DFT results

r²SCAN+U gives LiAg₂CuCl₆ (P1) a maximum spin moment within an atomic sphere of 0.56 μB.
r²SCAN+rVV10 gives CsKAu₂Te₂ (P-3m1) a solar energy absorption of an opaque layer of 74 %, a visible transmittance T_vis at a film thickness of 10 nm of 66 %, a hyperbolic window width of 0.00 eV and an average interband ε₂ between 800 and 2500 nm of 6.5.
r²SCAN+rVV10 predicts that Cu5GaO3S (Pc) has a cell volume per atom of 12.4 Å3/atom.
DFT-HSE06 gives NdPaC2 (R-3m) a cell volume per atom of 17.7 Å3/atom.
DFT-r2SCAN predicts that Sc₂HfFe₉ (R-3m) has a worst-axis ρ0λ of 28.0 ×10⁻¹⁶ Ω m² and a spin polarization of the current of 36 %.
DFT-PBEsol gives a neutral Ca vacancy in Ca2Ru3O8 (C2/m) (26-atom cell) an average displacement of first-nearest-neighbor atoms away from the defect site of 0.069 Å and a largest atomic shift in the host crystal of 0.176 Å.
DFT-r2SCAN gives Ta2Co5AlB2 (P4/mbm) a worst-axis ρ0λ of 36.5 ×10⁻¹⁶ Ω m² and a spin polarization of the current of 94 %.
DFT-r2SCAN predicts that K6CaSi8 (Pa-3) (no spin) has a cell volume per atom of 35.7 Å3/atom.
HISS gives CrAl (Fd-3m) (+3% biaxial strain in the (110) plane, other dimensions held) a magnetization M of 0.00 Bohr magnetons per atom.
r²SCAN+rVV10 shifted to the HSE06 gap gives C₄₀H₁₆Br₂N₈O₂ (C2) a computed offset of the absorption onset above the band gap of 0.09 eV and a theoretical maximum power conversion efficiency of a 0.5 μm thick solar cell from direct absorption of 19.0 %.
r²SCAN shifted to the HSE06 gap gives ScHTe (P-6m2) a refractive index perpendicular to the c axis at 589 nm of 3.91 and a refractive index along the c axis at 589 nm of 5.15.
DFT-r2SCAN gives ScNi5Al4 (P4/mmm) an ε″ (interband, 3 eV) of 10 and an ε″ (interband, 5 eV) of 8.5.